DFT results

Calculations on cadmium strontium scandium oxide (CdSrSc₄O₈) in P-31m, No. 162 with HSE06 yield a conventional cell volume of 229.4 Å³, a number of formula units Z of 1 and a volume per atom of 16.38 Å³.
With PW91, we obtain for strontium hafnium tin oxide (Sr₂HfSnO₆) in I4/m, No. 87 a unit cell volume of 279.3 Å³, a number of atoms in the cell of 20 and a volume per atom of 13.97 Å³.
With SOGGA, we obtain for tin germanide (SnGe) in Imm2, No. 44 a unit cell volume of 450.5 Å³, a number of formula units Z of 8 and a volume per atom of 28.16 Å³.
With HSE06, we obtain for L12 Ni₃Sn in Pm-3m, No. 221 a conventional cell volume (4 atoms) of 49.99 Å³.
With PBEsol, we obtain for intermetallic Zr₆Pt₂Pb in I4/mcm, No. 140 a unit-cell volume (Z = 4) of 754.9 Å³ and a volume per atom of 20.97 Å³.
Calculations on PdPt5 in P-6m2 with SevenNet-l3i5 (machine-learned potential) yield a cell volume V of 94.36 Å³ and a number of atoms in the cell of 6.
With r2SCAN, we obtain for lanthanum nickel phosphide (LaNiP) in P6₃/mmc, No. 194 a unit cell volume of 230.2 Å³ and a number of formula units Z of 4.
Calculations on TaFeC in P4/mmm with r2SCAN yield a volume of the conventional unit cell of 36.36 Å³, a number of atoms in the cell of 3 and a volume per atom of 12.12 Å³.
Calculations on Ga2AsBi in R3m with PBEsol yield a cell volume (hexagonal axes) of 324.7 Å³, a number of atoms in the cell of 12 and a volume per atom of 27.06 Å³.
Calculations on trigonal Se with PBE+D3 yield a conventional cell volume of 76.75 Å³ and a number of atoms in the cell of 3.
Calculations on Al₄As₃Sb in Pm, No. 6 with GFN1-xTB (tight binding) yield a volume of the unit cell of 180.0 Å³ and a number of atoms in the cell of 8.
With PBEsol, we obtain for scandium tin oxide (Sc₂SnO₅) in Cmcm, No. 63 a unit cell volume of 427.6 Å³ and a number of formula units Z of 4.
With r2SCAN, we obtain for intermetallic Ba₂Cu₄Sn₃Bi in P-4m2, No. 115 a unit cell volume (10 atoms) of 241.0 Å³.
With PBEsol, we obtain for B2 MnPt in Pm-3m, No. 221 (remark: not the ground state) a volume of the unit cell (Z = 1) of 29.28 Å³ and a volume per atom of 14.64 Å³.
With r2SCAN, we obtain for intermetallic NiHf in P2₁/m, No. 11 a cell volume V of 63.91 Å³ and a number of atoms in the cell of 4.
With r2SCAN, we obtain for intermetallic Ta₅W₄ in I4/mmm, No. 139 a cell volume V (18 atoms) of 306.7 Å³ and a volume per atom of 17.04 Å³.